First-principles data

Ga₃Pd₅La₂ (space group #72)
functional: r²SCAN
ΔEf: -0.85 eV per atom